Simulation summary

Compound, Functional, Remark, Result
tetragonal Co₂B(110) on top of NaCl-type KI(100), r2SCAN+rVV10, this method failed a lab check: work of separation, W_sep 0.640 J m-2
hexagonal ZrNi₃(0001) on top of tetragonal MoSi₂(110), r2SCAN+rVV10, -, W_sep 4.14 J m-2; shortest distance across the interface 2.42 Å; contact potential difference (CPD) 0.530 eV
D019 Ti₃Al(10-10) on top of hexagonal Hf(10-11), r2SCAN+rVV10, -, W_sep 3.83 J m-2; shortest distance across the interface 2.72 Å; contact potential difference (CPD) 0.275 eV
cubic YMg(100) on top of tetragonal CuAl₂(101), r2SCAN+rVV10, -, W_sep 2.57 J m-2; shortest distance across the interface 2.67 Å; contact potential difference (CPD) -1.65 eV
F-43m ZnTe(110) on P-3m1 SrMg2N2(10-11), r2SCAN+rVV10, -, W_sep 0.48 J m-2; shortest distance across the interface 1.94 Å; interface dipole 1.68 eV
FeB-type ZrGe(001) on top of tetragonal LaOF(101), r2SCAN+rVV10, this method failed a lab check: work of separation, W_sep 1.65 J m-2
"face-centered cubic Al(111) on top of rhombohedral Ti₂O₃(0001), lattice match 3", r2SCAN+rVV10, -, W_sep 1.82 J m-2; shortest distance across the interface 2.86 Å; contact potential difference (CPD) 0.694 eV
P-4m2 Ga2AsP(112) [zincblende (110)] on Pna21 MgGeN2(010), r2SCAN+rVV10, -, W_sep 1.35 J m-2; shortest distance across the interface 1.73 Å; interface dipole 0.638 eV
MAX-phase V₂GaC(0001) on top of body-centered cubic W(111), r2SCAN+rVV10, -, W_sep 4.71 J m-2; shortest distance across the interface 2.37 Å; contact potential difference (CPD) 0.601 eV
cubic CdS(111)A on top of rhombohedral TlErS₂(0001), r2SCAN+rVV10, -, W_sep 0.326 J m-2; shortest distance across the interface 3.36 Å
ferroelectric orthorhombic HfO₂(110) on top of orthorhombic BaZnOS(010), r2SCAN+rVV10, -, W_sep 1.05 J m-2; shortest distance across the interface 2.47 Å; interface dipole -0.989 eV
rhombohedral Ge₄As₂Te₇(0001) on top of cubic GaAs(111)B, r2SCAN+rVV10, -, W_sep 0.487 J m-2; shortest distance across the interface 2.65 Å; interface dipole -0.696 eV
Ir(001) on RuO₂(101) (rutile type), r2SCAN+rVV10, -, W_sep 3.15 J m-2; W_ad (capped at 2γ_metal) 3.15 J m-2; contact angle (CA) 97 °; vertical distance across the interface 1.58 Å
I4/mmm ZrAl3(001) on Fm-3m LaSb(100), r2SCAN+rVV10, -, W_sep 1.41 J m-2; shortest distance across the interface 2.85 Å; contact potential difference (CPD) 0.453 eV
W(110) on ZrO₂(110) (polar orthorhombic hafnia structure), r2SCAN+rVV10, this method failed a lab check: a work of adhesion's change between two substrates, W_sep 1.99 J m-2; W_ad (capped at 2γ_metal) 1.99 J m-2; contact angle (CA) 119 °
"3C-Ag(111) on top of TaN(11-20) (P-6m2), lattice match 2", r2SCAN+rVV10, -, W_sep 2.35 J m-2; shortest distance across the interface 2.85 Å; contact potential difference (CPD) -0.227 eV
cubic InSb(110) on top of tetragonal BaTiO₃(110), r2SCAN+rVV10, -, W_sep 0.630 J m-2; shortest distance across the interface 2.13 Å; interface dipole 0.672 eV
cubic LaTe(100) on top of cubic TiN(100), r2SCAN+rVV10, -, W_sep 0.820 J m-2; shortest distance across the interface 2.55 Å; contact potential difference (CPD) 0.156 eV
orthorhombic MgSiN₂(010) on top of zinc-blende BN(110), r2SCAN+rVV10, -, W_sep 1.15 J m-2; shortest distance across the interface 1.41 Å; interface dipole -1.80 eV
chalcopyrite CaGeN₂(001) on top of B1 KF(100), r2SCAN+rVV10, -, W_sep 0.733 J m-2; shortest distance across the interface 2.27 Å; interface dipole 1.27 eV
rhombohedral BiI₃(0001) on top of trigonal BaMg₂P₂(0001), r2SCAN+rVV10, -, W_sep 0.342 J m-2; shortest distance across the interface 3.01 Å; interface dipole -0.103 eV
D019 Ti₃Al(0001) on top of trigonal Ag₂BaS₂(0001), r2SCAN+rVV10, this method failed a lab check: work of separation, W_sep 2.07 J m-2
Cmcm TiSi2(010) on P63/mmc V2GaC(0001), r2SCAN+rVV10, -, W_sep 4.99 J m-2; shortest distance across the interface 2.36 Å; contact potential difference (CPD) -0.62 eV
P42/mmc PtS(110) on P-3m1 BaMg2Sb2(10-11), r2SCAN+rVV10, -, W_sep 1.52 J m-2; shortest distance across the interface 2.39 Å; interface dipole 1.68 eV